First-principles data

Task: estimate the HSE06 result for MgGeZn2S4 (Pmm2).
Answer: unit-cell volume (Z = 1) 200.6 Å³ and volume per atom 25.07 Å³

Task: estimate the r2SCAN result for orthorhombic Sr$_{2}$MoOS$_{3}$ (Pca2$_{1}$).
Answer: unit-cell volume 1175 Å³ and number of atoms in the cell 56

Q: What does MS0 give for MgHfIrIn (F-43m)?
A: The unit-cell volume (16 atoms) is 285.7 Å³.

Task: estimate the r2SCAN result for monoclinic Cs$_{5}$Au$_{5}$HgBi$_{4}$ (C2/m).
Answer: unit-cell volume 1253 Å³, number of atoms in the cell 30 and volume per atom 41.77 Å³